Simulation summary

With PBEsol+DMFT, we obtain for L10 NiFe [P4/mmm] (+1.5% uniaxial strain along [100]) a largest lasting moment of a d shell in the paramagnet of 2.262 μB and a largest instantaneous moment of a d shell of 2.598 μB.
With PBEsol+DMFT, we obtain for Ni₃Au₃Co [Imm2] a largest lasting moment of a d shell in the paramagnet of 1.589 μB and a largest instantaneous moment of a d shell of 1.849 μB.